First-principles data

Cr<sub>5</sub>Ir in P4/mmm, neutral missing Ir atom, 24 atoms/cell | SCAN+rVV10 (remark: doubtful) | electronic DOS in a window of about ±0.4 eV centered on the Fermi energy 0.533 states/eV per atom | spin polarisation near the Fermi level 29.28 % | total spin magnetic moment of the cell 8.865 μB | max. atomic spin moment m<sub>s</sub> 2.176 μB
fcc Pt(111)/cubic CdF<sub>2</sub>(111) interface | r2SCAN+rVV10 | minimum interfacial distance 2.33 Å | interface dipole barrier 0.127 eV
Nb<sub>3</sub>TeICl<sub>6</sub> in P3m1 | r2SCAN+rVV10 | modulus of rigidity 14.1 GPa | tensile modulus 35.5 GPa | transverse contraction ratio 0.26 | ρ 4.36 g/cm^3 | modulus of hydrostatic compression 19.6 GPa | elastic anisotropy (universal index) 7.2
polar orthorhombic HfO<sub>2</sub>, diffusion of the Ti<sub>Hf</sub>-v<sub>Hf</sub> complex, q = -4 | HSE (remark: this method missed its lab check) | migration energy E<sub>m</sub> parallel to [0 0 1] 2.47 eV
tetragonal Hf<sub>3</sub>Ge<sub>2</sub>(110)/cubic RuAl(110) interface | r2SCAN+rVV10 | ideal work of separation 4.22 J/m² | minimum interfacial distance 2.36 Å | contact potential difference V<sub>CPD</sub> -0.42 eV
Eu<sub>3</sub>(BO<sub>3</sub>)<sub>2</sub> in C2/c, at T = 300 K | r²SCAN | lattice heat conductivity 2.7 W/(m K) | monoisotopic lattice thermal conductivity 2.8 W/(m K) | lattice thermal conductivity κ<sub>L</sub> for 100 nm grains 2.0 W/(m K) | phonon thermal diffusivity D<sub>ph</sub> 1.2 mm²/s | volumetric heat capacity at constant volume 2.18 MJ/(m³ K) | heat-capacity-weighted anharmonic linewidth-to-frequency ratio in percent 2.4
BaCoGa in P4/nmm | r2SCAN+rVV10 | average volume per atom 29 A^3/atom
Ca<sub>2</sub>(Se<sub>2</sub>O<sub>5</sub>)(SeO<sub>3</sub>) in P-1, at T = 300 K | r²SCAN | heat-carrier mean free path (median) 20 nm | median velocity of the phonons responsible for heat conduction 2.2 km/s | median lifetime of heat-carrying phonons 7.7 ps